First-principles data

Within PET-OMat-S (machine-learned potential), CdAl4As4Se (space group R3m) is found to have a lowest optical-branch frequency at the BZ center (negative for an imaginary mode) of 36.76 cm^-1.
V2NiO6 (space group C2/c) (at 600 K) was studied in r2SCAN+U, where its frequency ω at which the normalized cumulative κ_L of 100 nm grains reaches 50% equals 103 cm^-1 and its frequency ω at which the normalized cumulative κ_L of 100 nm grains reaches 90% equals 761 cm^-1.